{"compound": "Al3BC3", "space_group": "No. 194", "method": "r2SCAN", "cell volume (Z = 2) [Å³]": 158.9, "volume per atom [Å³]": 11.35}
{"compound": "CsCu2I3", "space_group": "No. 63", "method": "r2SCAN+rVV10", "volume of the unit cell (24 atoms) [Å³]": 813.4}
{"compound": "MnFePtPd", "space_group": "No. 65", "method": "SevenNet-0 (machine-learned potential)", "remark": "doubtful: it relaxed to a cell whose proportions differ from the given one's by over 8%", "cell volume (Z = 4) [Å³]": 206.9}
{"compound": "Ag7Ge", "space_group": "No. 225", "method": "PBEsol", "cell volume V [Å³]": 533.8, "number of atoms in the cell": 32}